Simulation summary

Q: What does HSE06 hybrid DFT give for orthorhombic NbLi3O4 (space group Pmmn)?
A: The computed minimum vertical gap between the valence and conduction bands is 5.26 eV and the crystallographic density Dx is 3.53 g/cm^3.

Q: What does r2SCAN meta-GGA give for orthorhombic ZnNi2La2 (space group Immm)?
A: The crystallographic density Dx is 7.52 g/cm^3, the energy relative to the most stable decomposition products is 3 meV atom⁻¹, the cohesive energy per atom is 4.05 eV atom⁻¹ and the DOS at EF is 0.77 per eV per atom.

Q: What does DFT (PBE) give for rhombohedral LuAlB2O6 (space group R-3)?
A: The mean atomic volume is 10 Å^3/atom.

Q: What does PBEsol, for the best-conducting or the mean polarisation give for hexagonal ordered Mg0.125Zn0.875 (space group P-6m2) (wavelength: 532, thickness: 10)?
A: The lowest plasmon energy for the most conductive or the average polarisation is 12.55 eV.

Q: What does DFT (PBEsol) give for rhombohedral ordered Mg0.5Zn0.5O (space group R3m) ((0001)-plane biaxial strain: -0.75%)?
A: The lowest zone-centre optic mode frequency (negative when imaginary) is 112.0 cm⁻¹.

Q: What does r2SCAN+rVV10 give for monoclinic Tl2SeO3 (space group C2/m)?
A: The crystallographic density Dx is 7.58 g/cm^3 and the cohesive energy per atom is 3.57 eV atom⁻¹.

Task: estimate the DFT (PBE) result for hexagonal Al3Ta2C4 (space group P6_3/mmc).
Answer: shear modulus of elasticity 145 GPa and Young's modulus E 355 GPa

Task: estimate the r2SCAN meta-GGA result for trigonal Ni31Ge6Si6 (space group P3).
Answer: formation energy -0.3 eV atom⁻¹

Task: estimate the r2SCAN meta-GGA result for trigonal NiYBa8 (space group P-3m1).
Answer: mean atomic volume 55 Å^3/atom

Task: estimate the r2SCAN meta-GGA result for monoclinic ZnPb2TeO6 (space group C2/m).
Answer: net magnetization 0.0 μ_B/atom

Q: What does DFT (PBE) give for TiVMo2 (space group F-43m)?
A: The crystallographic density Dx is 7.91 g/cm^3, the energy relative to the most stable decomposition products is 28 meV atom⁻¹, the cohesive energy per atom is 5.89 eV atom⁻¹ and the DOS at EF is 1.32 per eV per atom.

Task: estimate the DFT (PBE) result for rocksalt CaSe.
Answer: directional harmonic mean hole mass ⟨1/mh*⟩⁻¹ 0.402 m0